Simulation summary

We ran DFT (r2SCAN) on LaPt4Sn12 [Im-3] and found that its crystallographic density D$_{x}$ is 9.21 g/cm3, its energy relative to competing phases is 1 meV atom⁻¹, its E$_{coh}$ is 4.32 eV/atom and its Fermi-level density of states is 0.51 per eV per atom.
When PoSe$_{4}$Tl$_{2}$ [C2/m] is calculated with r²SCAN+rVV10, the ΔH$_{f}$ is -0.25 eV/atom.
When rock-salt CaSe [Fm-3m] is calculated with DFT-PBEsol, the V/N is 25.3 Å³/atom.
When Ba4Ir4B3 [Cm] is calculated with DFT (r2SCAN), the ΔH$_{f}$ is -0.42 eV/atom.